DFT results

Ag2PbThBr8 (P-1) / r2SCAN+rVV10 / occupation n_5f per Th atom: 0.6 / band center ε_5f − E_VBM of occupied Th states: -1.93 eV / occupation n_4p per Br atom: 5.3 / band center ε_4p − E_VBM of occupied Br states: -2.40 eV
YVCo2Sb2 (Pmn21) / r2SCAN / occupation n_4d per Y atom: 2.3 / band center ε_4d − E_VBM of occupied Y states: -2.21 eV / occupation n_3d per V atom: 3.9 / band center ε_3d − E_VBM of occupied V states: -1.69 eV / occupation n_3d per Co atom: 8.0 / band center ε_3d − E_VBM of occupied Co states: -1.42 eV
NiPtF6 (R-3) / r2SCAN+U / occupation n_3d per Ni atom: 8.1 / band center ε_3d − E_VBM of occupied Ni states: -2.28 eV / occupation n_5d per Pt atom: 7.4 / band center ε_5d − E_VBM of occupied Pt states: -3.20 eV / occupation n_2p per F atom: 5.6 / band center ε_2p − E_VBM of occupied F states: -3.73 eV
MnGeO (Imm2) / r2SCAN / occupation n_2p per O atom: 5.1 / centroid of the occupied O 2p PDOS (EF = 0): -5.44 eV
V2Pt (Fmmm) / r2SCAN / occupation n_3d per V atom: 3.9 / centroid of the occupied V 3d PDOS (EF = 0): -1.53 eV / occupation n_5d per Pt atom: 8.9 / centroid of the occupied Pt 5d PDOS (EF = 0): -4.25 eV
LaGaAl (C2/m) / r2SCAN / occupation n_5d per La atom: 2.2 / centroid of the occupied La 5d PDOS (EF = 0): -2.01 eV / occupation n_4f per La atom: 0.1 / centroid of the occupied La 4f PDOS (EF = 0): -1.44 eV / occupation n_4s per Ga atom: 1.1 / centroid of the occupied Ga 4s PDOS (EF = 0): -6.43 eV
Ti2AlO (P63/mmc) / r2SCAN / occupation n_3d per Ti atom: 2.8 / centroid of the occupied Ti 3d PDOS (EF = 0): -1.83 eV / occupation n_3p per Al atom: 2.3 / centroid of the occupied Al 3p PDOS (EF = 0): -3.05 eV / occupation n_2p per O atom: 4.9 / centroid of the occupied O 2p PDOS (EF = 0): -7.23 eV
Gd2Si2O7 (P41212) / r2SCAN / occupation n_5d per Gd atom: 1.1 / band center ε_5d − E_VBM of occupied Gd states: -2.71 eV / occupation n_4f per Gd atom: 7.1 / band center ε_4f − E_VBM of occupied Gd states: -1.95 eV / occupation n_3p per Si atom: 0.9 / band center ε_3p − E_VBM of occupied Si states: -3.87 eV